PBEsol predicts that MgIn$_{2}$Si$_{2}$ in P4mm, no. 99 has a volume of the unit cell of 124.3 Å³, a number of formula units Z of 1 and a volume per atom of 24.86 Å³.

r2SCAN+rVV10 gives SrPbTe$_{2}$ in P4/mmm, no. 123 a volume of the unit cell (4 atoms) of 142.6 Å³.